First-principles data

r2SCAN+rVV10 shifted to the HSE06 gap run on C11H13CuN5O4 (P-1) finished: refractive index at long wavelengths = 1.72, electronic permittivity = 2.94, refractive index at 589 nm = 1.75, birefringence at long wavelengths = 0.247, birefringence at 589 nm = 0.267, Abbe number = 27
r2SCAN shifted to the HSE06 gap run on Na5Li3Ti5O14 (P1) finished: refractive index at long wavelengths = 1.98, electronic permittivity = 3.92, refractive index at 589 nm = 2.03, birefringence at long wavelengths = 0.144, birefringence at 589 nm = 0.161, Abbe number = 27
r2SCAN shifted to the HSE06 gap run on TaRuZnO6 (P42nm) finished: refractive index at long wavelengths = 2.59, electronic permittivity = 6.69, refractive index at 589 nm = 2.92, birefringence at long wavelengths = 0.042, birefringence at 589 nm = 0.066, onset of direct absorption at 1 per μm = 2.24 eV
r2SCAN shifted to the HSE06 gap run on Er2PbS4 (Pnma) finished: refractive index at long wavelengths = 2.62, electronic permittivity = 6.87, refractive index at 589 nm = 2.80, birefringence at long wavelengths = 0.024, birefringence at 589 nm = 0.022, Abbe number = 12
r2SCAN+rVV10 shifted to the HSE06 gap run on Mg2CaSb2 (P-3m1) finished: refractive index at long wavelengths = 3.04, electronic permittivity = 9.23, refractive index at 589 nm = 3.61, birefringence at long wavelengths = 0.066, birefringence at 589 nm = 0.144, onset of direct absorption at 1 per μm = 2.48 eV
r2SCAN shifted to the HSE06 gap run on Np3CaRb4O12 (Im-3m) finished: refractive index at long wavelengths = 2.02, electronic permittivity = 4.09, refractive index at 589 nm = 2.08, Abbe number = 22, onset of direct absorption at 1 per μm = 4.20 eV, calculated onset above band gap = 0.62 eV
r2SCAN shifted to the HSE06 gap run on BaSmCuO5B (P4bm) finished: refractive index at long wavelengths = 2.02, electronic permittivity = 4.09, refractive index at 589 nm = 2.11, birefringence at long wavelengths = 0.262, birefringence at 589 nm = 0.353, Abbe number = 14
r2SCAN shifted to the HSE06 gap run on CdCu2O3 (Pmmn) finished: refractive index at long wavelengths = 2.50, electronic permittivity = 6.26, refractive index at 589 nm = 2.80, birefringence at long wavelengths = 1.004, birefringence at 589 nm = 1.512, onset of direct absorption at 1 per μm = 2.98 eV
r2SCAN+U shifted to the HSE06 gap run on RbMnC2O6 (P-1) finished: refractive index at long wavelengths = 1.75, electronic permittivity = 3.06, refractive index at 589 nm = 1.81, birefringence at long wavelengths = 0.355, birefringence at 589 nm = 0.431, Abbe number = 14
r2SCAN+rVV10 shifted to the HSE06 gap run on BaCuAs (P213) finished: refractive index at long wavelengths = 3.50, electronic permittivity = 12.2, refractive index at 589 nm = 4.04, onset of direct absorption at 1 per μm = 1.70 eV, calculated onset above band gap = 0.30 eV, onset of direct absorption at 10 per μm = 1.72 eV
r2SCAN shifted to the HSE06 gap run on NpNF (Pmmn) finished: refractive index at long wavelengths = 2.69, electronic permittivity = 7.22, refractive index at 589 nm = 3.22, birefringence at long wavelengths = 0.484, birefringence at 589 nm = 0.793, onset of direct absorption at 1 per μm = 1.87 eV
r2SCAN shifted to the HSE06 gap run on HfPdSr2O6 (Fm-3m) finished: refractive index at long wavelengths = 2.23, electronic permittivity = 4.99, refractive index at 589 nm = 2.33, Abbe number = 17, onset of direct absorption at 1 per μm = 3.42 eV, calculated onset above band gap = 0.19 eV